First-principles data

Within PBEsol + SOC, TiHfN2 (space group R-3m) is found to have a critical temperature for superconductivity with Coulomb parameter μ* = 0.10 of 11 K and a critical temperature for superconductivity with Coulomb parameter μ* = 0.16 of 5.4 K.

Within r²SCAN, UCs2B2O7 (space group C2/c) is found to have an energy above the convex hull of 0.0 meV/atom, an E_coh of 6.05 eV/atom, a crystal density of 5.03 g cm⁻³ and a ΔEf with SOC of -2.808 eV/atom.

RuO2 (space group Pa-3) was studied in r²SCAN, where its Drude plasma frequency equals 2.60 eV, its rms electron group velocity at EF equals 2.41 ×10⁵ m/s and its interconnect figure of merit ρλ equals 19.0 ×10⁻¹⁶ Ω m². Experimentally, RuO2 (P42/mnm) has a plasma energy of 5.22 eV (Drude term of Drude-Lorentz fit, bulk).

CsCuAsO4 (space group C2/m) was studied in r²SCAN+U, where its magnitude of CQ(Cu) equals 45.7 MHz, its highest zero-field quadrupole resonance frequency of the Cu nuclei equals 23.4 MHz, its electric field gradient Vzz at As equals -8.06 ×10²¹ V/m², its η of the EFG at As equals 0.62, its magnitude of CQ(As) equals 60.6 MHz and its highest zero-field quadrupole resonance frequency of the As nuclei equals 32.2 MHz.

Within r²SCAN+rVV10, cubic Cu(110) on top of tetragonal Pt2Si(101) is found to have a separation work of 3.38 J/m2, a minimum distance across the interface d_min of 2.36 Å and a ΔΦ (Cu relative to Pt2Si) of -0.59 eV.

Within r²SCAN, Ag2PtLa8 (space group C2/m) is found to have a mean Bader effective charge QB of La of 0.74 e, a mean Bader effective charge QB of Pt of -2.36 e and a mean Bader effective charge QB of Ag of -1.77 e.

ZrInKCl6 (space group P-31c) was studied in r²SCAN+rVV10, where its electron effective mass equals 1.90 m₀.

C4H6CuN6S2 (space group P21/c) was studied in r²SCAN+rVV10, where its energy above the convex hull equals 229 meV/atom, its E_coh equals 4.40 eV/atom and its crystal density equals 2.15 g cm⁻³.

LuRa2AsO6 (space group Fm-3m) was studied in r²SCAN shifted to the HSE06 gap, where its long-wavelength limit of the optical refractive index n∞ equals 2.01, its electronic contribution to the dielectric constant equals 4.06, its refractive index at a wavelength of 589 nm equals 2.05, its reciprocal dispersive power equals 45, its photon energy hν at the 1 per micron onset of direct absorption equals 4.66 eV and its computed excess of the optical onset over the energy gap equals 0.17 eV.

Within r²SCAN, In6Ba4O13 (space group Iba2) is found to have a bulk elastic modulus of 114 GPa.

Within r²SCAN, Al2GaC (space group R-3m) (remark: metallic, and in good metals electrons carry most of the heat) is found to have a ratio of bulk to shear moduli (K/G) of 1.88, a longitudinal wave velocity of 7.04 km s⁻¹, a shear-wave speed cs of 3.93 km s⁻¹, an average speed of sound of 4.37 km s⁻¹, a Debye characteristic temperature of 532 K and an amorphous limit of the lattice thermal conductivity of 1.4 W m-1 K-1.

Zn3Cu2Sr (space group Cmcm) was studied in r²SCAN, where its Drude plasma frequency equals 4.52 eV, its rms electron group velocity at EF equals 6.03 ×10⁵ m/s, its interconnect figure of merit ρλ equals 15.6 ×10⁻¹⁶ Ω m², its ωp,min equals 4.20 eV, its max. plasma freq. equals 4.93 eV and its resistivity scaling figure of merit ρλ for the best axis equals 13.1 ×10⁻¹⁶ Ω m².